First-principles data

r2SCAN+rVV10 gives PdF2 in P21/c an overall nucleus-to-nucleus thickness of the 2D sheet of 1.81 Å, an interlayer d-spacing of the bulk of 3.69 Å and a minimum interlayer atom–atom distance of 2.76 Å.

r2SCAN+rVV10 gives S2 Ti1 in #186 an overall nucleus-to-nucleus thickness of the 2D sheet of 2.81 Å, a strain ε of the layer when freed from the bulk of 0.0 %, an interlayer d-spacing of the bulk of 5.85 Å and a minimum interlayer atom–atom distance of 3.62 Å.